First-principles data

[Meep, on r2SCAN with the gap of HSE06] NaPt2S3 (space group P-3m1): WGP extinction ratio at 193 nm = 45.3 dB, transmission of the wire grid at 193 nm = 27 %
[Meep, on r2SCAN+rVV10 with the gap of HSE06] Ga2Mg2TeSeBr4 (space group No. 160), gap: HSE06, wavelength: 193, period: 100, width: 30, height: 150: WGP extinction ratio at 193 nm = 32.7 dB, transmission of the wire grid at 193 nm = 29 %